| formula | space group | theory | unit cell volume [Å³] | number of atoms in the cell |
|---|---|---|---|---|
| RbFe2Pd2As2 | C2/m | r²SCAN | 281.8 | 14 |